According to r²SCAN+rVV10, HfWSe4 [P2/m, No. 10] has a unit cell volume of 134.7 Å³, a number of atoms in the cell of 6 and a volume per atom of 22.45 Å³.
At the r²SCAN+rVV10 level, Y6PTe3S2 [C2/m, No. 12] shows a unit cell volume of 601.9 Å³ and a number of atoms in the cell of 24.
According to DFT-r2SCAN, Y12Ni6Tl [Im-3, No. 204] has a unit cell volume of 921.5 Å³, a number of formula units Z of 2 and a volume per atom of 24.25 Å³.
At the PET-OMAD-S (machine-learned potential) level, PdSeS [P213, No. 198] shows a unit cell volume (12 atoms) of 216.7 Å³.
According to DFT-PBEsol, WNbC2 [R-3m, No. 166] has a unit cell volume (hexagonal axes) of 256.9 Å³ and a number of formula units Z of 6.
At the DFT (LDA) level, white tin (Sn) shows a unit cell volume (4 atoms) of 104.3 Å³ and a volume per atom of 26.08 Å³.
At the DFT-PBEsol level, Ba4Hf3PbO12 [P4/mmm, No. 123] shows a unit cell volume of 293.1 Å³ and a number of formula units Z of 1.
At the DFT-PBE level, MgDy4Co [F-43m, No. 216] shows a unit cell volume of 2475 Å³ and a number of atoms in the cell of 96.